1. SrCaSn2O6 (Fm-3m): revPBE cell volume V (40 atoms) 553.6 Å³, volume per atom 13.84 Å³
2. Ga2Al2Sb3As (Fmm2): PET-OMAD-S (machine-learned potential) unit cell volume 870.5 Å³, number of atoms in the cell 32